We ran r2SCAN with HSE06's shift on a-Si₃₁.₁Ca₈.₃O₄₁.₃N₁₉.₄ (remark: a learned potential made the glass) and found that its computed Tauc gap is 5.598 eV and its refractive index at 633 nm is 1.723.
When amorphous antimony-tellurium-selenium (34 at.% Sb, 39 at.% Te and 27 at.% Se) is calculated with r2SCAN+rVV10 (remark: a learned potential made the glass), the density is 5.593 g/cm³, the Young's modulus is 20.481 GPa, the mean coordination is 2.560, the mean bond length is 2.780 Å and the formation energy is -0.070 eV/atom.
We ran r2SCAN+rVV10 on Hg replacing Au (Hg(Au)) in RbAuSe in Cmcm, #63 (1-in-8 replacement) and found that its net spin moment of the cell is 1 μB and its largest spin moment on one atom is 0.213 μB.
We ran DFT-LDA on YZrO₂ in P4/mmm, #123 and found that its volume is 12.1 Å³ per atom.
When a tetragonal CuMnAs(001)/cubic NaBr(100) junction is calculated with r2SCAN+rVV10, the shortest distance across is 2.95 Å and the interface dipole is 1.51 eV.
When MgHgZn₂TeSe₃ in Cm, #8 ((001) biaxial strain, ε = -1.5%) is calculated with HSE06 hybrid DFT, the lattice constant a is 8.271 Å, the lattice constant b is 8.327 Å, the lattice constant c is 7.415 Å, the density is 5.640 g/cm³, the mean distance to the nearest neighbour is 2.532 Å and the shortest distance from Mg to its first shell of neighbours is 2.561 Å.
We ran r2SCAN meta-GGA on IrPtGe₄ in P4/mmm, #123 and found that its lowest optical phonon at the zone centre (negative if imaginary) is 94.06 cm⁻¹.
When spinel Co3Se4 in Fd-3m is calculated with DFT (PBEsol), the bulk modulus is 129 GPa.
When Ca₃Ni₄P₄ in Immm, #71 is calculated with r2SCAN meta-GGA, the mean Bader charge (Ca) is 1.39 e, the mean Bader charge (Ni) is -0.14 e and the mean Bader charge (P) is -0.91 e.
When BaSr₄Al₅Sn in P-6m2, #187 is calculated with r2SCAN meta-GGA, the bulk modulus is 37 GPa.
When LiLa₂CuO₂Te₂ in P-4m2, #115 is calculated with r2SCAN meta-GGA, the lowest optical phonon at the zone centre (negative if imaginary) is 61.82 cm⁻¹, the mean electronic relative permittivity is 6.902 and the long-wavelength refractive index (mean over directions) is 2.627.
We ran HSE06 hybrid DFT on hexagonal magnesium boron nitride ((0001) biaxial strain, ε = +0.75%) (remark: without LO-TO splitting) and found that its highest zone-center phonon frequency is 1868 cm⁻¹.
When Sr₂AuF₆ in Cmce, #64 (temp. 300 K) is calculated with r2SCAN meta-GGA, the lattice thermal conductivity within one 100 nm grain (a) is 1.8 W/(m K), the lattice thermal conductivity within one 100 nm grain (b) is 2.5 W/(m K) and the lattice thermal conductivity within one 100 nm grain (c) is 2.4 W/(m K).
We ran r2SCAN meta-GGA on Ca3LaTl4 in R-3m and found that its reflectance (450 nm) is 59 %, its reflectance (550 nm) is 59 %, its reflectance (633 nm) is 64 % and its reflectance (650 nm) is 65 %.
We ran r2SCAN meta-GGA on V4Fe5Al in P4/mmm (remark: doubtful: the cells may be in different spin or electronic states, so their differences needn't come from the stated change) and found that its net magnetic moment is 0.28 μB per atom.
When L10 MnPd (temp. 600 K) is calculated with r2SCAN meta-GGA, the median free path (heat carriers) is 6.5 nm, the median speed (heat carriers) is 2.3 km/s and the median lifetime (heat carriers) is 3.0 ps.
We ran r2SCAN+U on HoCrTeO6 in P-31c and found that its mean on site force constant (Ho) is 187 N/m, its mean on site force constant (Cr) is 404 N/m, its mean on site force constant (Te) is 754 N/m and its mean on site force constant (O) is 240 N/m.
We ran r2SCAN meta-GGA on CoGa₃ in Cmcm, #63 and found that its unscreened plasma energy of free electrons is 2.64 eV, its least unscreened plasma energy over polarisations is 2.11 eV, its lowest plasmon is 15.24 eV, its sunlight absorbed by an opaque piece is 42 %, its daylight through a 10 nm film is 12 % and its width of hyperbolic range is 0.00 eV.
When V₂Co₃Pt₄ in C2/m, #12 is calculated with r2SCAN meta-GGA, the site moments (V) is -0.89 μB.
We ran HSE06 hybrid DFT on CuInGa₄Se₈ in P-42m, #111 and found that its computed band gap is 1.40 eV.
When C₅H₇CdCl₂N₃O₃ in P-1, #2 is calculated with r2SCAN+rVV10, the bulk modulus is 20 GPa.
When Cd2SnGeP4 in I-4 is calculated with PBEsol, with HSE06's band energies, the acoustic phonons' share of the electrons' resistance, to the nearest 5% is 0.00 %, the momentum relaxation time of electrons is 250 fs, the electron mobility from full matrix elements, along the best axis is 4300 cm²/(V s), the size of the Seebeck coefficient with 10¹⁸ electrons per cm³, by that model is 170 μV/K, the electrons' density-of-states mass on HSE06's bands is 0.10 mₑ and the electron mobility in the basal plane, where the crystal is tetragonal, trigonal or hexagonal is 3900 cm²/(V s).
When a vacant Na site (Vac(Na)) in Na₂Ba₂UO₂S₄ in P-1, #2 is calculated with r2SCAN with HSE06 band edges (remark: further charges may be stable), the transition level above valence band (0/-1) is 0.64 eV and the transition level below conduction band (0/-1) is 1.92 eV.
We ran r2SCAN meta-GGA on Ta₂NbGe₆ in C222, #21 and found that its plasma frequency is 3.68 eV, its rms Fermi velocity is 4.36 ×10⁵ m/s, its resistivity times mean free path is 17.6 ×10⁻¹⁶ Ω m², its lowest plasma frequency is 3.57 eV, its highest plasma frequency is 3.82 eV and its resistivity times mean free path along best axis is 16.4 ×10⁻¹⁶ Ω m².